Simulation summary

r²SCAN predicts that Cd3Hg2S3Te2 in Cm, no. 8 has a cell volume V of 586.0 Å³ and a number of formula units Z of 2.
GGA-PBEsol gives Al2CIr2Ni4 in P4/mmm, no. 123 a cell volume V of 104.3 Å³, a number of formula units Z of 1 and a volume per atom of 11.59 Å³.
DFT-LDA gives SnTa3 in Pm-3n, no. 223 a cell volume V of 143.4 Å³ and a number of atoms in the cell of 8.
PET-OMat-S (machine-learned potential) gives ordered Mg0.5Zn0.5O in P-4m2, no. 115 a cell volume V of 49.23 Å³, a number of atoms in the cell of 4 and a volume per atom of 12.31 Å³.
DFT-LDA predicts that ordered In0.5Ga0.5Se0.5S0.25Te0.25 in Cm, no. 8 has a cell volume V (16 atoms) of 423.8 Å³.
r²SCAN gives Al5CoNbTi3 in P4mm, no. 99 a cell volume V of 151.9 Å³ and a number of atoms in the cell of 10.
r²SCAN predicts that Ti3Si5C8 in P3m1 has a cell volume V of 181.8 Å³ and a number of formula units Z of 1.
GGA-PBEsol predicts that ordered Si0.5Ge0.5 in P-6m2, no. 187 has a cell volume V of 84.93 Å³ and a number of atoms in the cell of 4.
r²SCAN predicts that Mn4NbPt15 in P4/mmm, no. 123 has a cell volume V of 302.0 Å³ and a number of formula units Z of 1.
HISS gives YNi2Ga4 in I4/mmm a cell volume V of 210.8 Å³ and a number of formula units Z of 2.
PET-OMat-S (machine-learned potential) predicts that Hg2SSe in Pmc21 has a cell volume V (8 atoms) of 231.2 Å³.
vdW-DF-cx gives Au2Ge2La in I4/mmm, no. 139 a cell volume V (Z = 2) of 204.6 Å³.
HSE predicts that MoSi2-type Ti2Zn in I4/mmm, no. 139 has a cell volume V of 96.99 Å³ and a number of atoms in the cell of 6.
MACE-MPA-0 (machine-learned potential) predicts that L12 CrPt3 in Pm-3m, no. 221 has a cell volume V (4 atoms) of 60.33 Å³.
PET-OMat-S (machine-learned potential) predicts that Co2O4Ta in Imma, no. 74 has a cell volume V of 325.2 Å³ and a number of formula units Z of 4.
GGA-PBE predicts that HgS3Zr in R-3c, no. 167 has a cell volume V (hexagonal axes) of 690.3 Å³ and a number of formula units Z of 6.